First-principles data

| crystal | symmetry | functional | result |
|---|---|---|---|
| RbNa<sub>2</sub>PuBr<sub>6</sub> | R3, #146 | r2SCAN+rVV10 | Pu-projected spin moment magnitude from a calculation with spin-orbit coupling 4.64 Bohr magnetons; net spin moment μ<sub>S</sub> from a spin-orbit calculation 4.86 μB per formula unit |
| RbPu<sub>2</sub>Br<sub>7</sub> | Cmmm, #65 | r2SCAN+rVV10 | Pu-projected spin moment magnitude from a calculation with spin-orbit coupling 4.61 Bohr magnetons |